Lu4N3 (space group I-43m, no. 217) by PBEsol -> total spin moment per formula unit 0.00 μB
ZnLa2As4 (space group I-4m2, no. 119) by r²SCAN+rVV10 -> total spin moment 0.00 μB/formula unit
SnCo2GeS6 (space group P42cm, no. 101) by r2SCAN -> net moment per formula unit 0.00 μB
AlCoCu2 (space group P4mm) by LDA -> total magnetic moment 0.04 μB per formula unit
MoCl3·H2O (space group P-1) by PBE -> total spin moment per formula unit 3.00 μB
AlCuZr4 (space group I422, no. 97) by r2SCAN -> total magnetization 0.00 μB per formula unit
Pt4Co2Ni5 (space group Cm, no. 8) by HSE06 (remark: another spin order may be lower) -> net moment 9.95 μB/formula unit
BiMnS2Cl (space group Pnma, no. 62) by r²SCAN+rVV10 (remark: not the ground state) -> total magnetic moment 5.0 μB per formula unit
Sn3Se5 (space group P21/m, no. 11) by r²SCAN+rVV10 -> net moment 0.00 μB/formula unit
Ag2NiRu (space group P4/mmm, no. 123) by RPBE (remark: another spin order may be lower) -> net magnetic moment 2.0 μB per formula unit
Ni4Pt3PdFe4Co4 (space group C2/m, no. 12) by r2SCAN (remark: another spin order may be lower) -> magnetic moment per formula unit 24.66 μB
Pb3V2Ge4O14 (space group P321) by PBE+U (remark: another spin order may be lower) -> total spin moment per formula unit 4.00 μB
HfRb2SI4 (space group P4/mmm, no. 123) by r²SCAN+rVV10 -> net moment 0.00 μB/formula unit
RhYSi (space group P4/nmm, no. 129) by r2SCAN -> total spin moment per formula unit 0.31 μB
Ni5Pt (space group P-6m2, no. 187) by HSE06 (remark: doubtful: the cell isn't fully relaxed; another spin order may be lower) -> magnetic moment 5.87 μB/formula unit
TbAs (space group I4/mmm) by PBE -> magnetic moment 0.00 μB/formula unit
TlZnSr2 (space group Fm-3m, no. 225) by r2SCAN -> total magnetic moment per formula unit 0.00 μB
Zr3Sc2C4 (space group C2/m, no. 12) by r2SCAN (remark: the magnetic order is undecided) -> total magnetization 0.50 μB per formula unit
BP2 (space group Cmc21, no. 36) by r²SCAN+rVV10 -> total magnetic moment per formula unit 0.00 μB
AlWV2 (space group Ama2, no. 40) by r2SCAN -> net moment 0.90 μB/formula unit
Mn5Ti(PO4)6 (space group P1) by r²SCAN+U -> total spin moment 13.00 μB per formula unit
Mo3Nb5 (space group P4/mmm, no. 123) by r2SCAN -> total magnetic moment 0.00 μB per formula unit
In2AgKSe4 (space group R-3m, no. 166) by r²SCAN+rVV10 -> magnetic moment 0.00 μB/formula unit
EuOH (space group R-3m, no. 166) by PBEsol (remark: another spin order may be lower) -> total magnetic moment 6.0 μB per formula unit
Sn2Pd3Se2 (space group R-3m, no. 166) by PBEsol -> magnetic moment 0.00 μB per formula unit
V3CrB8 (space group P6/mmm) by HSE06 (remark: another spin order may be lower) -> net magnetic moment 1.05 μB per formula unit
Ni2SrSb2 (space group I4/mmm, no. 139) by r2SCAN -> net moment 0.00 μB/formula unit
Ti4H3 (space group P-43m, no. 215) by r2SCAN -> net moment 0.00 μB/formula unit
Mn2V4Si5 (space group Ibam) by PBE -> magnetic moment 0.00 μB per formula unit
L12-ordered Fe3Pt by PW91 -> magnetic moment 8.47 μB per formula unit
BeBaBP2 (space group Pmc21, no. 26) by r2SCAN -> total magnetic moment 0.00 μB per formula unit
Sr4GeSiB4O14 (space group P-4) by r2SCAN -> net magnetic moment per f.u. 0.00 μB